Q: What does r2SCAN give for monoclinic Y6PtSe2S3 in C2/m, no. 12?
A: The Y–S nearest-neighbor distance is 2.75 Å, the Y–Pt nearest-neighbor distance is 2.78 Å and the Y–Se nearest-neighbor distance is 2.88 Å.

Q: What does r2SCAN give for hexagonal Nd5Sb3 in P63/mcm, no. 193?
A: The superconducting gap with the 4f electrons treated as nonmagnetic is 0.055 meV, the London penetration depth in the absence of 4f moments is 85 nm, the coherence length ξ neglecting 4f moments is 860 nm, the γ (with electron-phonon mass enhancement) is 24 mJ/(K² mol of formula units), the spin-summed density of states at the Fermi energy is 0.88 per eV per atom and the plasma frequency is 2.8 eV.

Q: What does r2SCAN+rVV10 give for amorphous Si69N16H15 at 2.211 g/cm³ (remark: a learned potential made the glass)?
A: The pressure P is -1.0 GPa.

Q: What does r2SCAN give for orthorhombic NbNi2Rh in Pmmn, no. 59?
A: The bulk elastic modulus is 242 GPa.

Q: What does r2SCAN+rVV10 shifted to the HSE06 gap give for orthorhombic Fr2Ni3Se4 in Fmmm, no. 69?
A: The refractive index n along [100] at λ = 589 nm is 2.90, the refractive index at 589 nm for light polarized along b is 2.90 and the index of refraction along c at a wavelength of 589 nm is 2.71.

Task: estimate the r2SCAN result for La2MoSiO8 in P21/c (at 600 K).
Answer: phonon frequency below which 50% of the heat is carried 55 cm⁻¹ and phonon frequency below which 90% of the heat is carried 366 cm⁻¹

Q: What does derived from HSE06, and from the study of doping limits (r2SCAN+rVV10, against HSE06's band edges) give for rhombohedral HgGaSbTe in R3m, no. 160?
A: The width of the Fermi-level window between the doping limits is 0.38 eV.

Task: estimate the SG4 result for V2ZnN in P63/mmc.
Answer: softest optical mode frequency at q = 0 (negative if unstable) 89.58 cm⁻¹